{"formula": "InGaAl2P3As", "sg": "Cm", "xc": "r²SCAN", "calculated smallest direct gap [eV]": 1.961}
{"formula": "Mg3Te2S", "sg": "Cc", "case": "ε_biax = +1.5% in the (001) plane", "xc": "M05-2X", "calculated smallest direct gap [eV]": 5.017}
{"formula": "InGa3BP5", "sg": "R3m", "xc": "GW (G0W0 from r2SCAN)", "calculated smallest direct gap [eV]": 0.922}
{"formula": "orthorhombic BeSiN2", "sg": "Pna21", "case": "-0.5% biaxial strain in the (010) plane", "xc": "HSE", "calculated smallest direct gap [eV]": 6.695, "hole mass (harmonic mean over directions) [m_e]": 0.724, "energy relative to the unstrained cell [meV/atom]": 0.794, "mean in-plane stress, positive in tension [GPa]": -2.896}
{"formula": "Rb2SnH5F", "sg": "I4mm", "xc": "r²SCAN", "calculated smallest direct gap [eV]": 2.623}
{"formula": "CsBrF2", "sg": "Pnnm", "case": "at p = 8 GPa", "xc": "DD-r2SCANH", "calculated smallest direct gap [eV]": 6.965}
{"formula": "HfZrTiS6", "sg": "P3m1", "case": "[11-20] axis strained uniaxially by +1.5%", "xc": "r2SCAN+D3(BJ)", "calculated smallest direct gap [eV]": 0.601}
{"formula": "ZrTiSe2H2Br2", "sg": "R3m", "case": "-2.25% equibiaxial strain in (0001), other strain components zero", "xc": "GW (G0W0 from r2SCAN)", "calculated smallest direct gap [eV]": 2.651}